First-principles data

r²SCAN predicts that Sr3In2Sn4 [C2/m] has a reflectance (450 nm) of 49 %, a reflectance (550 nm) of 48 %, a reflectance (633 nm) of 45 % and a reflectance (650 nm) of 44 %.
r²SCAN gives ZnNiCaSi₂ [I4̄m2] a reflectance (450 nm) of 45 %, a reflectance (550 nm) of 40 %, a reflectance (633 nm) of 34 % and a reflectance (650 nm) of 32 %.